Crystal  Symmetry  Theory  Calculated band gap of the insulating spin channel [eV]
CsK2YbCr2O8  Cm  r2SCAN+U  2.76